crystal & space group & method & remark & result \\
\hline
intermetallic MoAl2 & No. 139 & HISS & doubtful: the cell is unstable against strain in DFT & elastic constant C11 97.52 GPa; elastic constant C12 278.8 GPa; elastic constant C13 98.71 GPa; elastic constant C33 245.1 GPa; elastic constant C44 97.82 GPa \\
V2GeO & No. 160 & DFT-PBEsol & doubtful: the cell is unstable against strain in DFT & elastic constant C11 194.3 GPa; elastic constant C12 294.0 GPa; elastic constant C13 121.5 GPa; elastic constant C33 435.6 GPa; elastic constant C44 -293.0 GPa \\
BaSc2FeO6 & R-3 & PET-OMat-S (machine-learned potential) & - & elastic constant C11 194.7 GPa; elastic constant C12 101.8 GPa; elastic constant C13 42.03 GPa; elastic constant C33 170.9 GPa; elastic constant C44 2.37 GPa \\
Zr3Pb & P63/mmc & PET-OMat-S (machine-learned potential) & - & elastic constant C11 19.48 GPa; elastic constant C12 200.4 GPa; elastic constant C13 62.56 GPa; elastic constant C33 153.0 GPa; elastic constant C44 31.65 GPa; highest zone-centre vibration of the computed cell 180.7 cm⁻¹ \\
ordered Sn0.5Ge0.5As & No. 122 & DFT-PBEsol & doubtful: the cell is unstable against strain in DFT & elastic constant C11 101.7 GPa; elastic constant C12 65.32 GPa; elastic constant C13 33.53 GPa; elastic constant C33 26.87 GPa; elastic constant C44 11.90 GPa \\